{"formula": "Y-Ga compound Y3Ga8", "sg": "Immm", "xc": "r2SCAN meta-GGA", "unit cell volume (Z = 2) [Å³]": 437.4}
{"formula": "vanadium molybdenum nitride V4Mo2N3", "sg": "C2", "xc": "HSE06 hybrid DFT", "unit cell volume (Z = 2) [Å³]": 193.3}
{"formula": "Sn2SSe", "sg": "R-3m", "xc": "PET-OMAD-S (machine-learned potential)", "unit cell volume (hexagonal axes) [Å³]": 299.2, "number of formula units Z": 3}
{"formula": "SiO2", "sg": "Imma", "xc": "MACE-MPA-0+D3(BJ) (machine-learned potential)", "unit cell volume (24 atoms) [Å³]": 448.0, "volume per atom [Å³]": 18.67}
{"formula": "LiSbS2", "sg": "P-3m1", "xc": "DFT (PBEsol)", "unit cell volume [Å³]": 80.29, "number of atoms in the cell": 4}
{"formula": "CsCl-type CsBr", "xc": "PBE+D3(BJ)", "unit cell volume [Å³]": 80.05, "number of atoms in the cell": 2}
{"formula": "Y-Co-Pd compound Y4Co2Pd", "sg": "C2/m", "xc": "HISS", "unit cell volume [Å³]": 301.9, "number of formula units Z": 2}
{"formula": "cubic NbN", "xc": "DFT (PBEsol)", "unit cell volume [Å³]": 83.91, "number of formula units Z": 4}